| compound | symmetry | theory | density ρ [g/cm3] |
|---|---|---|---|
| BaSr5 | No. 12 | r²SCAN | 2.75 |